Pb₃CdZr₅ in P6₃/mcm was studied in DFT (r2SCAN), where its magnetic moment equals 0.00 μB/formula unit.
Within PBE+U, GaMnBO₄ in Ccc2 is found to have a net moment of 0.00 μB/formula unit.